At the HSEsol level, orthorhombic AgSc₂₃Te₁₂S₂₄ [Pmm2] shows a cell volume V of 1462 Å³ and a number of atoms in the cell of 60.
According to MACE-MPA-0 (machine-learned potential), trigonal VTiSiC₃ [P3m1] has a cell volume V (Z = 1) of 69.75 Å³.
According to HSE, tetragonal Ag₂CdGeS₄ [I4̄] has a cell volume V (Z = 2) of 373.1 Å³.
At the r²SCAN level, monoclinic Ti₅NbC₅ [C2/m] shows a cell volume V of 247.9 Å³ and a number of formula units Z of 2.
At the GGA-PBEsol level, tetragonal Cs₂SnGeBr₆ [P4/m] shows a cell volume V (10 atoms) of 355.6 Å³.
According to r2SCAN+rVV10, tetragonal CsPa₃O₂N₄ [P4/mmm] has a cell volume V (10 atoms) of 191.1 Å³ and a volume per atom of 19.11 Å³.
At the r²SCAN level, tetragonal K₂MgFeF₆ [P4/mmm] shows a cell volume V of 132.2 Å³ and a number of atoms in the cell of 10.
At the r2SCAN+U+rVV10 level, tetragonal SrCaFe₂O₄ [I4/mmm] shows a cell volume V (16 atoms) of 208.3 Å³.
At the r2SCAN+rVV10 level, trigonal C₅N₆ [P3₂21] shows a cell volume V (66 atoms) of 908.8 Å³.
At the r²SCAN level, hexagonal W₉ZnC₈ [P6̄m2] shows a cell volume V (Z = 1) of 197.8 Å³.
According to GGA-PBEsol, orthorhombic CaLuNO [Pmma] has a cell volume V of 126.0 Å³, a number of formula units Z of 2 and a volume per atom of 15.75 Å³.
According to RPBE, Cu3Au-type PdAu₃ has a cell volume V of 71.63 Å³ and a number of atoms in the cell of 4.